## Al1 O6 Sn1 Ta1 [P-31c]
r²SCAN results
Ta-site V_zz: 16.6 ×10²¹ V/m²
tantalum electric field gradient (EFG) asymmetry parameter: 0.00
magnitude of e²qQ/h at the Ta site: 1272 MHz
highest zero-field quadrupole resonance frequency of the Ta nuclei: 273 MHz
O-site V_zz: 7.25 ×10²¹ V/m²
oxygen electric field gradient (EFG) asymmetry parameter: 0.57

## Ni3 S4 Tl2 [Fmmm]
r²SCAN results
density of states effective mass for electrons: 0.71 m0
conduction-band effective DOS at room temperature: 1.5e+19 cm^-3
energy difference between the first and second conduction bands: 0.41 eV
effective mass of a hole (m*_h): 3.0 m0
m_dh*: 6.3 m0
N_v at room temperature: 4e+20 cm^-3

## Nb2 Si6 Ti1 [C222]
r²SCAN results
net magnetization: 0.00 μ_B/atom

## Li1 Na1 Se1 [P4/nmm]
HSE06@PBE results
computed E_g: 3.43 eV

## Au12 Pd3 Zn1 [P4/mmm]
r²SCAN results
CIE 1976 lightness: 80
a* coordinate in CIELAB color space: 4
b* value: 3
CIE 1976 a,b chroma: 5

## Hf3ZrN4 [Pmmm]
HSE06 results
computed E_g: 0.00 eV

## Cs4 K1 Rb1 Sb2 [P-6m2]
HSE06 results
computed E_g: 0.72 eV

## Ba1 Ge2 Li2 Mg2 [R-3m]
r²SCAN results
imaginary part of the interband dielectric function at 3 eV: 17
imaginary part of the interband dielectric function at 5 eV: 6.2

## tetragonal beta-Bi2O3
r2SCAN+rVV10 results
net magnetization: 0.00 μ_B/atom

## Al1 Ge3 Sm2 [Pnma]
r²SCAN results
ω_p: 2.54 eV
rms electron group velocity at E_F: 3.70 ×10⁵ m/s
ρ_0λ product: 30.7 ×10⁻¹⁶ Ω m²
minimum plasma frequency: 1.86 eV
largest principal plasma frequency: 3.29 eV
ρ_0λ along the best axis: 18.5 ×10⁻¹⁶ Ω m²

## Br8 H2 K1 Ru1 [C2/m]
r2SCAN+rVV10 results
electron effective mass along the b axis: 0.50 m0
m_e* along a: 2.9 m0
conduction-band effective mass normal to the (001) plane: 44 m0

## Mg3 S1 Se2 Te3 Zn3 [Pm]
WC results
computed E_g: 1.23 eV

## Mo3 N2 [R-3m], C-on-N substitution, 1/14 substitution
LDA results
remark: doubtful: it includes the strain energy of another functional's geometry
substitutional energy: 1.60 eV

## Al1 C2 N2 V3 [P-6m2]
PBEsol results
remark: doubtful
formation energy from the elements: -0.56 eV per atom

## LuSF [R-3m]
r²SCAN results
ε_∞: 4.60
ionic contribution to the dielectric constant: 8.95
index of refraction: 2.14
n_max − n_min: 0.016
normal-incidence reflectance below the band gap: 0.133
electronic dipole polarizability: 7.15 Å³ per formula unit

## O71.43Nb28.57 glass, holes trapped by the film itself
HSE06 results
remark: this method failed its lab check; a learned potential made the glass
site-to-site spread (1σ) of the (+2/+1) transition level above the valence band maximum: 0.24 eV
site-to-site spread (1σ) of the (+1/0) transition level above the valence band maximum: 0.15 eV
site-to-site spread (1σ) of the (+2/0) transition level above the valence band maximum: 0.14 eV

## Ge1 In1 Sr1 [C2/m]
r²SCAN results
shortest In–Ge bond length: 2.77 Å
shortest Sr–Ge bond length: 3.21 Å

## Cs4CrS4 [I-42m]
HSE06 results
net magnetization: 0.22 μ_B/atom

## Fm-3m HfC(100) on P4/nmm NdOBr(001)
r2SCAN+rVV10 results
minimum interfacial distance: 3.37 Å
dipole-induced potential shift at the interface: 0.371 eV

## Cs1 Mn1 Te3 Y1 [Cmcm]
HSE06 results
computed minimum direct band gap: 2.31 eV
computed band gap including spin-orbit coupling: 2.05 eV

## Mg6 N1 Si2 [Fm-3m]
HSE06 results
computed E_g: 0.00 eV

## Br2 Eu2 S1 [R-3m]
r2SCAN+rVV10 shifted to the HSE06 gap results
n_∞: 2.30
ε_∞: 5.28
refractive index at a wavelength of 589 nm: 2.48
zero-frequency electronic birefringence Δn(0): 0.289
birefringence at a wavelength of 589 nm: 0.083
E_onset (direct absorption, α = 1/μm): 1.94 eV

## Ag1 As2 Ba1 Cu1 [I-4m2]
r²SCAN results
shortest Ag–As bond length: 2.63 Å
shortest Cu–As bond length: 2.63 Å
shortest Ba–As bond length: 3.45 Å

## (SnO2)0.883(Al2O3)0.117 glass
r²SCAN results
remark: a learned potential made the glass
static relative permittivity: 13.110